Zn2TeS (space group I-42d) by r²SCAN+rVV10 -> formation energy -0.72 eV/atom
WSn2S6 (space group R-3, rhombohedral) by PET-OMat-S (machine-learned potential) (remark: doubtful: it includes the strain energy of another functional's geometry) -> formation energy -0.40 eV/atom
Ti2Ru3Ga (space group P-3m1, trigonal) by r2SCAN meta-GGA -> formation energy -0.75 eV/atom
C18H10Cl2As2 (space group P2_1/c, monoclinic) by rVV10 -> formation energy -0.01 eV/atom